Calculated properties

## Pd3BaGe (I4mm, No. 107)
PET-MAD-S 1.6 (machine-learned potential) results
volume of the unit cell: 206.2 Å³
number of formula units Z: 2
volume per atom: 20.62 Å³

## cubic calcium titanate (Pm-3m, No. 221)
PBEsol results
volume of the unit cell (Z = 1): 56.72 Å³
volume per atom: 11.34 Å³

## Ga2VTi (P4/mmm, No. 123)
r2SCAN results
volume of the unit cell (4 atoms): 59.44 Å³

## Rb14Si4Te3F24 (R3)
r2SCAN results
volume of the unit cell (hexagonal axes, 135 atoms): 3181 Å³

## LuScAs2O8 (I-4m2)
optB88-vdW results
volume of the unit cell: 296.8 Å³
number of atoms in the cell: 24

## SnGe5Si2 (P3m1, No. 156)
PET-OMat-S (machine-learned potential) results
volume of the unit cell: 194.8 Å³
number of formula units Z: 1

## ordered MgSn0.5Ge0.5O3 (R3, No. 146)
rigid-ion Morse (force field) results
volume of the unit cell (hexagonal axes): 311.8 Å³
number of atoms in the cell: 30

## GdSiBO5 (P21/c, No. 14)
r2SCAN results
volume of the unit cell: 345.6 Å³
number of atoms in the cell: 32
volume per atom: 10.80 Å³

## Rb2VSe5 (C2)
PBEsol results
remark: not the ground state
volume of the unit cell: 512.4 Å³
number of formula units Z: 2

## Tl2KO2F3 (R-3m, No. 166)
r2SCAN+rVV10 results
volume of the unit cell (hexagonal axes): 420.7 Å³
number of formula units Z: 3

## HgKBr3 (Pm-3m, No. 221)
optB88-vdW results
volume of the unit cell: 172.8 Å³
number of formula units Z: 1

## Ti7C3N4 (I4mm, No. 107)
LAK results
volume of the unit cell: 280.8 Å³
number of atoms in the cell: 28